r²SCAN+rVV10 run on monoclinic Ba9La2S12 (C2/m, no. 12) finished: incompressibility = 46 GPa
r2SCAN run on monoclinic Ag2GeHgS2Se2 (Pc, no. 7) finished: hydrogenic donor binding energy = 6.7 meV, hydrogenic donor radius = 75.1 Å, total (electronic + ionic) dielectric constant ε_0 for screening of a point charge = 14.3
r²SCAN+rVV10 run on BaNbAs (P4/nmm) finished: unscreened intraband plasma energy = 2.36 eV, smallest principal value of unscreened ħω_p = 1.03 eV, lowest plasmon frequency = 11.27 eV, solar absorptance α_s (opaque) = 59 %, T_vis of a 10 nm film = 37 %, hyperbolic bandwidth = 0.00 eV
r2SCAN run on GdCo3B2 (P6/mmm) finished: unscreened intraband plasma energy = 3.05 eV, lowest plasmon frequency = 13.80 eV, solar absorptance α_s (opaque) = 45 %, T_vis of a 10 nm film = 24 %, average interband contribution to Im(ε) in the 800–2500 nm range = 34
r²SCAN + spin-orbit coupling run on KSbO2 (C2/c), holes finished: thermoelectric power (TEP) at room temperature with doping of 1e+18 per cubic centimetre = 678 μV K⁻¹, thermoelectric power (TEP) at room temperature with doping of 1e+19 per cubic centimetre = 480 μV K⁻¹, thermoelectric power (TEP) at room temperature with doping of 1e+20 per cubic centimetre = 284 μV K⁻¹, thermoelectric power (TEP) at room temperature with doping of 1e+21 per cubic centimetre = 113 μV K⁻¹
r2SCAN run on La2Rh3C2 (Cmmm) finished: ρ = 7.92 g cm⁻³, signed distance to the hull of all other phases (positive above) = 169 meV per atom, cohesive energy of the solid = 6.03 eV per atom, D(E_F) = 0.35 per eV per atom
r²SCAN+rVV10 run on monoclinic C14H10 (P21, no. 4) finished: m_e* = 5.00 mₑ
r2SCAN run on monoclinic Ag2Ga6In (C2/m, no. 12) finished: hyperbolic bandwidth = 0.00 eV, average interband contribution to Im(ε) in the 800–2500 nm range = 74
HSE06 run on 2H delafossite AlAuO2, on the lattice of InAlO2 finished: calculated band gap = 1.18 eV
r²SCAN+U run on trigonal MoNaO8S2 (P-3, no. 147) finished: Mo 4d electron count per atom (filled states) = 4.0, occupied Mo 4d band center relative to the valence band maximum = -2.69 eV, S 3p electron count per atom (filled states) = 1.2, occupied S 3p band center relative to the valence band maximum = -7.29 eV, O 2p electron count per atom (filled states) = 4.9, occupied O 2p band center relative to the valence band maximum = -4.05 eV
TM run on tetragonal As5BGa4 (I-4, no. 82), Bi_{As} defect (next to 4 Ga), 1 in 15 (remark: doubtful: it includes the strain energy of another functional's geometry) finished: substitution energy E_sub = 1.48 eV
r2SCAN run on orthorhombic Np2O6U (Immm, no. 71) finished: U spin moment magnitude (with SOC) = 1.42 μ_B, Np spin moment magnitude (with SOC) = 2.57 μ_B
r²SCAN+U run on rhombohedral Ni5O15Sr6 (R32, no. 155) finished: average linear thermal expansion coefficient at 100 K = 6.8 ppm/K, average linear thermal expansion coefficient at 200 K = 10.2 ppm/K, average linear thermal expansion coefficient at room temperature = 11.7 ppm/K, average linear thermal expansion coefficient at 400 K = 12.5 ppm/K, average linear thermal expansion coefficient at 500 K = 12.9 ppm/K, average linear thermal expansion coefficient at 700 K = 13.3 ppm/K
PBEsol run on orthorhombic scandium orthoaluminate (Pbcn, no. 60) finished: magnetic moment = 0.00 μ_B/atom
r2SCAN run on rhombohedral Cu2GaY4Zn (R-3m, no. 166) finished: C11 = 125 GPa, C12 = 47.1 GPa, C13 = 43.2 GPa, C33 = 122 GPa, C44 = 34.3 GPa, C14 = -6.6 GPa
r2SCAN run on monoclinic BiGePd (C2/m, no. 12) finished: color coordinate L* = 84, CIELAB a* = -2, b* value = 3, metric chroma C*_ab = 3